First-principles data

| Compound | Symmetry | Case | Theory | Remark | Result | measured |
|---|---|---|---|---|---|---|
| delafossite copper aluminum dioxide | R-3m | -0.8% strain applied along the [11-20] axis | r2SCAN meta-GGA | - | energy difference ΔE with respect to the unstrained lattice 0.586 meV per atom; σ$_{uniaxial}$ (tensile > 0) -2.387 GPa | - |
| Bi3 Se4 | R-3m | Mg atom occupying a Bi lattice site (site 1 of 2), sublattice concentration 1/12 | PET-OMat-S (machine-learned potential) | doubtful: it includes the strain energy of another functional's geometry | ΔE$_{sub}$ -2.07 eV | - |
| As1 Co1 Nb1 | Pnma | isolated V impurity | r2SCAN meta-GGA | it replaces Nb | dissolution energy at saturation 0.14 eV; solute-induced volume change -3.1 Å³ per solute atom; impurity moment μ$_{imp}$ 1.5 Bohr magnetons | - |
| lithium zinc arsenide | F-43m | lattice parameters set to LiZnP values | DFT-LDA | - | computed band gap 0.75 eV | unstrained LiZnAs (F-43m): band gap = 1.5 eV (direct) |